First-principles data

[PBEsol] C4H7BrINTe2 (Cc): volume of the conventional unit cell (Z = 4) = 1017 Å³
[PBEsol] Sr2Cu2HfSe5 (C2/m): volume of the conventional unit cell = 449.5 Å³, number of formula units Z = 2
[r²SCAN+rVV10] ZnAg4Mg5 (P4/mmm): cell volume V = 176.7 Å³, number of atoms in the cell = 10
[WC] Zn4CaSe4Te (Imm2): unit cell volume = 523.7 Å³, number of atoms in the cell = 20
[PBEsol] zircon-type USiO4: conventional cell volume (24 atoms) = 301.3 Å³
[PET-OMat-S (machine-learned potential)] Sn2PbTe3 (P-3m1): unit cell volume (6 atoms) = 202.5 Å³
[HSE06+D3] AlCuP2Se6 (R3): cell volume (hexagonal axes, Z = 3) = 629.4 Å³
[HSE06] Hg2Cd3SeS4 (Imm2): volume of the unit cell (20 atoms) = 528.5 Å³
[r2SCAN] NaLu2F7 (Cmm2): conventional cell volume (20 atoms) = 332.6 Å³, volume per atom = 16.63 Å³
[PBEsol] RhZrTa4 (P4/mmm): unit cell volume = 105.3 Å³, number of atoms in the cell = 6
[PET-OMat-S (machine-learned potential)] AlScLa2Se6 (Fm-3m): volume of the unit cell (40 atoms) = 1014 Å³
[rVV10] C32H22O2 (P2_1/c) (remark: doubtful: the cell isn't fully relaxed): volume of the conventional unit cell = 1051 Å³, number of formula units Z = 2
[PBEsol] Ti4InC2P (P-6m2): unit cell volume = 107.8 Å³, number of formula units Z = 1
[LDA] wurtzite InSb (P63mc): unit-cell volume = 132.5 Å³, number of atoms in the cell = 4
[revTPSS] Rb3SbBr6 (Fm-3m): unit cell volume = 1771 Å³, number of atoms in the cell = 40
[r2SCAN] CaPtAuAl2 (I4mm): unit cell volume (10 atoms) = 195.2 Å³